Calculated properties

Within r2SCAN, VP4 (C2/c) is found to have a magnetic moment of 0.00 μB per formula unit.
Within r²SCAN+rVV10, tetragonal PoCl4 (polonium tetrachloride) (I41/amd) is found to have a magnetic moment of 0.00 μB per formula unit.
Al2MoTe4 (P422) was studied in r²SCAN+rVV10, where its magnetic moment equals 0.00 μB per formula unit.
Within r2SCAN, monoclinic Fe2Ni8Ge (C2/m) is found to have a magnetic moment of 10.44 μB per formula unit.